Calculated properties

CoB (I4_1/amd); r²SCAN; Curie–Weiss temperature 65 K
Y3Fe2Si3 (Cmcm); r²SCAN; Curie–Weiss temperature -372 K
Sr3Co3O8 (Cm); r²SCAN; Curie–Weiss temperature -355 K
Sr3Fe3TaSi2O14 (P321); r2SCAN+U; Curie–Weiss temperature -128 K
Mn4OF6 (P4_2/nmc); r2SCAN+U; Curie–Weiss temperature -149 K
Fe3(P2O7)2 (P1); r2SCAN+U (remark: Some of its fitted couplings may be false, so none of these values can be relied on); Curie–Weiss temperature -43 K
Hg2MnTe3 (P3m1); r²SCAN; Curie–Weiss temperature -208 K
Ca2SnRuO6 (P21/c); r²SCAN; Curie–Weiss temperature -31 K
Sc2TiCo2 (C2/c); r²SCAN; Curie–Weiss temperature 4.9 K
BaMoF5 (C2/c); r2SCAN+U; Curie–Weiss temperature -19 K
Rb3Na3MnBr8 (R-3m); r2SCAN+U+rVV10; Curie–Weiss temperature -1.7 K
SrCr(PO4)2 (C2/m); r2SCAN+U; Curie–Weiss temperature 30 K